Simulation summary

Calculations on Fe1 Ir1 Nb1 Ni1 (P2/m, #10) with PBEsol yield an electronic density of states near the Fermi level (within about 0.4 eV) of 0.662 states/eV per atom, a near-E_F spin polarization of -34.87 %, a maximum phonon frequency at Γ (simulation cell) of 262.4 1/cm and a maximum spin magnetic moment on a single atom of 1.742 Bohr magnetons.
Calculations on IrMn (P4/mmm) (+2.4% shear strain between [110] and [001]) with BLYP+SOC yield an electronic density of states near the Fermi level (within about 0.4 eV) of 0.998 states/eV per atom, a maximum spin magnetic moment on a single atom of 2.006 Bohr magnetons and a maximum absolute m_orb over all atomic sites of 0.097 Bohr magnetons.
With PBEsol, we obtain for a neutral tantalum monovacancy (V_Ta) (site 5 of 7) in ordered Ta1.75Nb0.25N (P3m1, #156) (cell size N_atoms = 48) an electronic density of states near the Fermi level (within about 0.4 eV) of 0.410 states/eV per atom.
With rSCAN, we obtain for Si1 Te1 Y2 (C2/m, #12) an electronic density of states near the Fermi level (within about 0.4 eV) of 0.272 states/eV per atom.